Computed values

With r²SCAN, we obtain for TbRuAsO (P4/nmm) (remark: 4f moments left out) a total magnetic moment of 0.00 μB per formula unit.

With r²SCAN, we obtain for PaCuGe (P63/mmc) a total magnetic moment per formula unit of 0.00 μB.

With r²SCAN, we obtain for Zr₅Os (C2/m) a total magnetic moment of 0.00 μB per formula unit.

With r²SCAN, we obtain for CaFeGe₂ (Cmcm) a net moment per formula unit of 0.00 μB.

With r2SCAN+rVV10, we obtain for MoFeCoGe (F-43m) (remark: another spin order may be lower) a net moment per formula unit of 2.91 μB.

Calculations on FePtCu₂ (P4mm) with r²SCAN (remark: another spin order may be lower) yield a net magnetic moment of 3.32 μB/formula unit.

Calculations on Mg₂InSbN₄ (Pmn2₁) with r2SCANh yield a total spin moment of 0.00 μB/formula unit.

Calculations on Cs₃NbF₈ (I-42m) with r²SCAN yield a magnetic moment per formula unit of 0.00 μB.